Formula & Case & Theory & Remark & Binding energy (positive if they attract) (Si_N(+2) + O_i(+1) → Si_N–O_i(+3)) [eV] \\
\hline
beta-Si3N4 & Si_{N}–O_{i} pair & DFT (r2SCAN) & Si_N–O_i(+3) can rearrange into a lower defect; the host may rearrange around Si_N–O_i(+3); Si_N–O_i can rearrange into a lower defect & 4.53 \\